Simulation summary

V₂Al₂Rb₂O₉ (P1̄) / r2SCAN / CBM effective mass: 7.60 m0
Ta₃GdO₉ (P1̄) / r2SCAN / Gd 5d orbital occupancy per atom: 1.1 / DOS-weighted average of E − E_VBM over occupied Gd 5d states: -2.77 eV / Gd 4f orbital occupancy per atom: 7.1 / DOS-weighted average of E − E_VBM over occupied Gd 4f states: -2.58 eV / Ta 5d orbital occupancy per atom: 2.3 / DOS-weighted average of E − E_VBM over occupied Ta 5d states: -3.77 eV
Y2Sb (I4/mmm) / r2SCAN+rVV10 / Y–Sb nearest-neighbor distance: 3.11 Å / shortest Y–Y bond length: 3.14 Å
HfSnO₃ (R3m), -4.5% biaxial strain in the (0001) plane / DD-r2SCANH / theoretical direct band gap: 4.276 eV
SrBaNI (R3̄m) / r2SCAN+rVV10 / D_calc: 5.27 g/cm3 / decomposition energy ΔE_d (compound minus competing phases): 7 meV atom⁻¹ / cohesive energy: 3.93 eV per atom
(101) NbLa₃O₇ surface (Cmcm) / r2SCAN (remark: the crystal distorts in a learned potential) / surface χ (semilocal DFT): 2.64 eV / surface ionization potential (semilocal DFT): 5.98 eV
PaHIBr (R3m) / r2SCAN+rVV10 / lightness (L*): 40 / CIELAB a*: -2 / CIELAB b*: -9 / C*: 9
Cs₂Mg(SeO₄)₂·6H₂O (P2₁/c) / r2SCAN / O 2p orbital occupancy per atom: 5.0 / DOS-weighted average of E − E_VBM over occupied O 2p states: -2.36 eV
LaAcTh2Sb4 (P2/m) / r2SCAN+rVV10 / (ρλ)_max (worst transport axis): 23.7 ×10⁻¹⁶ Ω m²
Y₂CN₂O₂ (P6₃/mmc) / PBEsol / lowest zone-centre optic mode frequency (negative when imaginary): 21.52 cm-1 / orientationally averaged electronic relative permittivity ε_r,∞: 4.120 / isotropically averaged refractive index n(λ → ∞): 2.030 / refractive index difference n_e − n_o: 0.319
Al₂BaSi₂ (Pnma) / HSE06 + spin-orbit coupling / undoped thermopower at 300 K with ∇T along c: 41 μV/K / undoped thermopower at 600 K with ∇T along c: 42 μV/K / undoped thermopower at 900 K with ∇T along c: 46 μV/K
ZnY₅Te₄ (I4/m) / r2SCAN+rVV10 / mean atomic volume: 28.4 Å3/atom